Simulation summary

Q: What does r²SCAN give for Hf2RuB2 in P4/mbm, #127?
A: The ε′(633 nm) is 9.4 and the Im(ε) at 633 nm is 20.

Q: What does r²SCAN give for VRh2 in Pnma, #62?
A: The ε′(633 nm) is 7.7 and the Im(ε) at 633 nm is 46.

Q: What does r²SCAN give for Rb2CdNpO6 in Fm-3m, #225?
A: The ε′(633 nm) is 4.9 and the Im(ε) at 633 nm is 0.39.

Q: What does r²SCAN give for Zn7Al6 in R-3m, #166?
A: The ε′(633 nm) is -54 and the Im(ε) at 633 nm is 22.

Q: What does r²SCAN give for NpC in R-3m, #166?
A: The ε′(633 nm) is 5.4 and the Im(ε) at 633 nm is 17.

Task: estimate the r²SCAN result for DyNiGa4 in Cmcm, #63.
Answer: ε′(633 nm) -3.2 and Im(ε) at 633 nm 27

Q: What does r²SCAN give for Y6TeSe3S2 in C2/m, #12?
A: The ε′(633 nm) is -6.0 and the Im(ε) at 633 nm is 5.6.

Task: estimate the r²SCAN result for Sc4MgPt5 in P4/mmm, #123.
Answer: ε′(633 nm) -9.6 and Im(ε) at 633 nm 9.2

Q: What does r²SCAN give for YCo2P2 in P-3m1?
A: The ε′(633 nm) is -3.9 and the Im(ε) at 633 nm is 15.

Task: estimate the r²SCAN result for LaY3Au2 in Pmc21.
Answer: ε′(633 nm) -3.9 and Im(ε) at 633 nm 18

Task: estimate the r²SCAN result for MgRuB in Cmcm, #63.
Answer: ε′(633 nm) 5.9 and Im(ε) at 633 nm 8.5

Q: What does r²SCAN give for YMgAgGa in F-43m, #216?
A: The ε′(633 nm) is 0.12 and the Im(ε) at 633 nm is 17.

Q: What does r²SCAN give for Sc2PtCu in P4/mmm, #123?
A: The ε′(633 nm) is -5.7 and the Im(ε) at 633 nm is 8.3.

Q: What does r²SCAN give for BaRuRhGe2 in I-4m2?
A: The ε′(633 nm) is 4.9 and the Im(ε) at 633 nm is 14.

Q: What does r²SCAN give for CaAuSn2 in Cmcm, #63?
A: The ε′(633 nm) is 1.1 and the Im(ε) at 633 nm is 21.

Task: estimate the r²SCAN result for B2 YbCd.
Answer: ε′(633 nm) -4.0 and Im(ε) at 633 nm 8.8

Task: estimate the r²SCAN result for LuGa2 in Imma, #74.
Answer: ε′(633 nm) 4.2 and Im(ε) at 633 nm 20

Task: estimate the r²SCAN result for Sc2RuZn3 in P6_3/mmc, #194.
Answer: ε′(633 nm) -1.2 and Im(ε) at 633 nm 22

Task: estimate the r²SCAN result for Y3MgPd12 in P4/mmm, #123.
Answer: ε′(633 nm) 11 and Im(ε) at 633 nm 15

Task: estimate the r²SCAN result for Ag2Au4In3 in C2/m, #12.
Answer: ε′(633 nm) -20 and Im(ε) at 633 nm 22

Q: What does r²SCAN give for Nb5PdAu4 in P4/mmm?
A: The ε′(633 nm) is -9.0 and the Im(ε) at 633 nm is 18.

Q: What does r2SCAN+rVV10 give for BaSrPd2As2 in P-3m1, #164?
A: The ε′(633 nm) is 1.2 and the Im(ε) at 633 nm is 6.3.

Task: estimate the r²SCAN result for Mg3CuAl3Si2 in P-62m, #189.
Answer: ε′(633 nm) -3.6 and Im(ε) at 633 nm 43

Q: What does r²SCAN give for MgTa4Se8 in P6_3/mmc, #194?
A: The ε′(633 nm) is 11 and the Im(ε) at 633 nm is 4.2.